Calculated properties

Q: What does r2SCAN meta-GGA give for Cu2CdSiSe4 in I-42m?
A: The volume is 22 A^3/atom.